Calculated properties

When C₁₆H₁₆O₃ (#2) is calculated with r2SCAN+rVV10, the electron effective mass at 5° from [101̄] is 3.8 m0 and the electron effective mass at 20° from [101] is 27 m0. We ran r2SCAN+rVV10 on C₁₀H₁₅AuClOP (#2) and found that its effective electron mass at 5° to the c direction is 3.9 m0, its electron effective mass at 14° from [110] is 9.3 m0 and its electron effective mass at 14° from [11̄0] is 25 m0. When TlC3H2S (P-1) is calculated with r²SCAN, the electron effective mass at 16° from the b axis is 0.35 m0, the me* at 19° from the ab-plane normal is 1.0 m0 and the electron mass in a direction 7° away from the perpendicular to the b–c plane is 2.2 m0. When C₁₂H₁₂Cl₃N₂Sb (#2) is calculated with r2SCAN+rVV10, the electron effective mass at 16° from [110] is 1.4 m0, the electron effective mass at 18° from [11̄0] is 2.4 m0 and the me* at 8° from the ab-plane normal is 4.8 m0. When IrRbHCl₆ (#6) is calculated with r2SCAN+rVV10, the effective mass of electrons in the [101] direction is 3.0 m0, the electron effective mass along b is 3.2 m0 and the effective mass of electrons in the [101̄] direction is 34 m0. We ran r2SCAN+rVV10 on NaCs₂Cl₃ (#63) and found that its electron effective mass along c is 0.41 m0, its conduction-band effective mass along a is 0.46 m0 and its electron effective mass along b is 0.48 m0. We ran r²SCAN on ScPrS₃ (#62) and found that its conduction-band effective mass along a is 1.1 m0, its electron effective mass along b is 1.6 m0 and its electron effective mass along c is 1.8 m0. When W₂AmCsO₈ (#15) is calculated with r²SCAN, the electron effective mass along b is 45 m0 and the me* at 20° from the ab-plane normal is 46 m0. When HfGaInCl₆ (#149) is calculated with r2SCAN+rVV10, the effective mass of electrons in the (001) plane is 5.5 m0 and the electron effective mass along c is 1.2 m0. We ran r2SCAN+rVV10 on C₁₀H₆O₂N₂F₆ (#2) and found that its electron effective mass at 27° from [110] is 1.4 m0, its electron effective mass at 12° from [111̄] is 3.5 m0 and its electron effective mass at 4° from [11̄0] is 20 m0. We ran r2SCAN+rVV10 on NpO₂Br (#11) and found that its electron effective mass along b is 2.7 m0 and its conduction-band effective mass along a is 2.8 m0. We ran r²SCAN on RuIrF6 (P312) and found that its effective mass of electrons in the (001) plane is 30 m0. We ran r²SCAN on NpSr₂Na₃O₆ (#12) and found that its me* at 3° from a is 9.8 m0 and its electron effective mass along b is 16 m0. When SnKRbBr₄ (#107) is calculated with r2SCAN+rVV10, the effective mass of electrons in the (001) plane is 0.18 m0 and the electron effective mass along c is 8.2 m0. When TcHgO₄F (#12) is calculated with r2SCAN+rVV10, the effective mass of electrons normal to the (100) plane is 0.84 m0, the electron effective mass along c is 3.6 m0 and the electron effective mass along b is 4.1 m0. When CsHIF (#8) is calculated with r2SCAN+rVV10, the electron mass in a direction 13° away from the perpendicular to the b–c plane is 0.34 m0, the electron effective mass along b is 0.37 m0 and the effective electron mass at 13° to the c direction is 0.43 m0.